Simulation summary

Crystal, Space group, Theory, Root-mean-square band velocity at EF [10⁵ m/s], a-axis plasma frequency [eV], Plasma frequency along the b axis [eV], Plasma frequency for light polarized along c [eV]
Hf-Mn compound Hf3Mn, #63, DFT (r2SCAN), 2.35, 2.99, 1.56, 1.79
zirconium zinc nitride Zr2ZnN, #63, DFT (r2SCAN), 3.47, 4.15, 2.32, 2.65